First-principles data

delafossite-type CuTaN2 (no spin) was studied in r²SCAN, where its B_0 equals 220 GPa. Within GGA-PBEsol, chalcopyrite ZnSiAs2 is found to have a B_0 of 75 GPa.